First-principles data

Calculations on Li5AgCu4 (Cmmm) with HSE06 yield a lowest ω_opt(Γ) (< 0 if imaginary) of 54.12 cm-1. Calculations on AuCu7 (Fm-3m) with EAM (force field) yield a lowest ω_opt(Γ) (< 0 if imaginary) of 60.54 cm-1. With HSE06, we obtain for ZnCdSe2 (P-4m2) a lowest ω_opt(Γ) (< 0 if imaginary) of 41.19 cm-1. With PET-OMat-S (machine-learned potential), we obtain for ordered Sc0.5Ga0.25Al0.25N (I-4) a lowest ω_opt(Γ) (< 0 if imaginary) of 220.5 cm-1, a lattice thermal conductivity at 300 K, averaged over x, y and z of 37.23 W/mK, a κ_lat ⊥ c at 300 K of 38.29 W/mK, a lattice thermal conductivity parallel to c (300 K) of 35.12 W/mK and a mean phonon thermal conductivity κ_ph at 300 K, excluding phonon-isotope scattering of 37.77 W/mK.